Calculated properties

GaNbCN in P$\bar{6}$m2
functional: rVV10
DOS within ~0.2 eV of E$_{F}$: 0.564 states/eV per atom

MgCdZn$_{2}$O$_{4}$ in I$\bar{4}$2m, p-type conduction
functional: HSE06 + spin-orbit coupling
max. power factor/τ (T = 300 K): 17 ×10¹⁰ W/(m K² s)
max. power factor/τ (T = 600 K): 45 ×10¹⁰ W/(m K² s)
max. power factor/τ (T = 900 K): 64 ×10¹⁰ W/(m K² s)

SrSn$_{2}$Se$_{3}$ in P$\bar{3}$m1
functional: r2SCAN+rVV10
ΔH$_{f}$: -1.04 eV per atom

MgSiPAs in I2$_{1}$2$_{1}$2$_{1}$
functional: DFT-PBEsol
remark: doubtful
static ε$_{r}$: 12.0